First-principles data

Formula & Space group & Method & Doping-limit window width [eV] \\
\hline
Mg$_4$Te$_3$S & P-43m & derived from HSE06, and from the study of doping limits (r²SCAN+rVV10, against HSE06's band edges) & 2.84 \\
copper magnesium tin selenide & I-4 & derived from HSE06, and from the study of doping limits (r²SCAN+rVV10, against HSE06's band edges) & 0.47 \\